{"compound": "Y3Al3Cr2O12", "space_group": "Ia-3d", "system": "at 600 K", "method": "r²SCAN+U", "lattice thermal conductivity κl in the absence of isotopic disorder [W/m-K]": 5.2, "heat capacity at constant volume (Cv) [MJ/(m³ K)]": 3.36, "mode-heat-capacity-weighted average anharmonic linewidth as a percentage of frequency": 2.5, "third-order force as a percentage of the second-order force for classical thermal displacements": 19}